RhBaAsO6 in P312 / HSE / volume of the conventional unit cell 127.2 Å³ / number of atoms in the cell 9 / volume per atom 14.13 Å³
Al4Mo in I4/m / r²SCAN / unit cell volume 150.8 Å³ / number of formula units Z 2
MoLi2NF5 in P-1 / r²SCAN / unit cell volume 240.8 Å³ / number of atoms in the cell 18
SnPb4S5 in R-3m / GGA-PBE / unit cell volume (hexagonal axes, 30 atoms) 800.5 Å³